DFT results

half-Heusler LiZnP
functional: PET-MAD-S 1.6+D3(BJ) (machine-learned potential)
energy of formation: -0.69 eV per atom

wurtzite CdS (space group P63mc)
functional: PET-OMat-S (machine-learned potential)
energy of formation: -0.65 eV per atom
expt.: formation enthalpy = -161.9 kJ/mol (hexagonal)